Calculated properties

r²SCAN predicts that TaCo3Ga2 (space group P-3m1) has a single-crystal elastic constant C11 of 349 GPa, a single-crystal elastic constant C12 of 156 GPa, a single-crystal elastic constant C13 of 117 GPa, a single-crystal elastic constant C33 of 359 GPa, a single-crystal elastic constant C44 of 90.2 GPa and a single-crystal elastic constant C14 of -26.3 GPa.
r²SCAN predicts that Ta$_{10}$Al$_6$B (space group P$\bar{3}$1m, No. 162) has a single-crystal elastic constant C11 of 328 GPa, a single-crystal elastic constant C12 of 137 GPa, a single-crystal elastic constant C13 of 104 GPa, a single-crystal elastic constant C33 of 365 GPa, a single-crystal elastic constant C44 of 108 GPa and a single-crystal elastic constant C15 of 25.9 GPa.
r2SCAN+rVV10 gives NaTlAl2Cl8 (space group R-3) a single-crystal elastic constant C15 of 0.7 GPa.
r2SCAN+rVV10 predicts that C$_{12}$H$_9$ClN$_2$O$_4$ (space group P$\bar{1}$, No. 2) has a single-crystal elastic constant C44 of 9.8 GPa, a single-crystal elastic constant C55 of 8.7 GPa, a single-crystal elastic constant C66 of 10.2 GPa, a single-crystal elastic constant C14 of -1.8 GPa, a single-crystal elastic constant C15 of 7.3 GPa and a single-crystal elastic constant C16 of -10.1 GPa.
r²SCAN predicts that Y$_4$AuSe$_2$S (space group P2/m, No. 10) has a single-crystal elastic constant C46 of 18.5 GPa.
r2SCAN+rVV10 gives Mg$_2$HgTe$_3$ (space group Cc, No. 9) a single-crystal elastic constant C44 of 11.3 GPa, a single-crystal elastic constant C55 of 11.4 GPa, a single-crystal elastic constant C66 of 15.0 GPa, a single-crystal elastic constant C15 of 5.0 GPa, a single-crystal elastic constant C25 of -5.3 GPa and a single-crystal elastic constant C35 of -0.2 GPa.
r²SCAN predicts that Sc2Fe2CP2 (space group C2/m) has a single-crystal elastic constant C44 of 117 GPa, a single-crystal elastic constant C55 of 54.3 GPa, a single-crystal elastic constant C66 of 75.8 GPa, a single-crystal elastic constant C15 of -27.7 GPa, a single-crystal elastic constant C25 of 7.3 GPa and a single-crystal elastic constant C35 of -49.5 GPa.
r2SCAN+rVV10 predicts that LaYBi$_2$ (space group R$\bar{3}$m, No. 166) has a single-crystal elastic constant C11 of 98.3 GPa, a single-crystal elastic constant C12 of 29.1 GPa, a single-crystal elastic constant C13 of 42.1 GPa, a single-crystal elastic constant C33 of 85.2 GPa, a single-crystal elastic constant C44 of 47.4 GPa and a single-crystal elastic constant C14 of 18.6 GPa.
r2SCAN+rVV10 predicts that TaWS$_4$ (space group Cmm2, No. 35) (remark: elastically unstable) has a single-crystal elastic constant C44 of -7.5 GPa, a single-crystal elastic constant C55 of 84.2 GPa and a single-crystal elastic constant C66 of 24.2 GPa.
r²SCAN gives SrVOF$_5$ (space group Pbcm, No. 57) (remark: elastically unstable) a single-crystal elastic constant C44 of 25.2 GPa, a single-crystal elastic constant C55 of -15.4 GPa and a single-crystal elastic constant C66 of 6.2 GPa.
r²SCAN predicts that CaAg$_2$ZnF$_8$ (space group P$\bar{1}$, No. 2) has a single-crystal elastic constant C11 of 72.3 GPa, a single-crystal elastic constant C12 of 61.4 GPa, a single-crystal elastic constant C13 of 59.0 GPa, a single-crystal elastic constant C22 of 77.8 GPa, a single-crystal elastic constant C23 of 58.4 GPa and a single-crystal elastic constant C33 of 114 GPa.
r2SCAN+U predicts that KTi(SO4)2·H2O (space group P21/m) has a single-crystal elastic constant C46 of 7.5 GPa.
r²SCAN predicts that Ta$_4$Fe$_7$Ge$_6$ (space group Im$\bar{3}$m, No. 229) has a single-crystal elastic constant C11 of 274 GPa, a single-crystal elastic constant C12 of 117 GPa and a single-crystal elastic constant C44 of 101 GPa.
r²SCAN gives ZrF4 (space group P21/c) a single-crystal elastic constant C44 of 42.2 GPa, a single-crystal elastic constant C55 of 32.2 GPa, a single-crystal elastic constant C66 of 96.8 GPa, a single-crystal elastic constant C15 of -11.6 GPa, a single-crystal elastic constant C25 of -4.6 GPa and a single-crystal elastic constant C35 of -38.8 GPa.
r2SCAN+U predicts that ZnMnTi(PO4)3 (space group Cc) has a single-crystal elastic constant C46 of -6.3 GPa.
r²SCAN predicts that Na$_3$AlS$_3$ (space group P2$_1$/c, No. 14) has a single-crystal elastic constant C46 of 4.7 GPa.